Computed values

[r²SCAN] HfCo2Ge2 [I4/mmm]: net moment = 0.00 μB/formula unit
[r²SCAN] Ge2TeSe [P63mc]: net moment = 0.00 μB/formula unit
[PBEsol] Ta2VO6 [C2/m] (remark: other calculations of this phase find no net moment): net moment = 3.00 μB/formula unit
[r²SCAN] Heusler Ba2HgSn: net moment = 0.00 μB/formula unit
[r²SCAN] BaLaTaVO6 [F-43m]: net moment = 0.00 μB/formula unit
[HSE06] La2CoTiO6 [Fm-3m] (remark: not the ground state): net moment = 3.0 μB/formula unit
[HSE06] Cu2S [P43212]: net moment = 0.00 μB/formula unit
[r2SCAN+rVV10] AlSi2O5F [P-1]: net moment = 0.00 μB/formula unit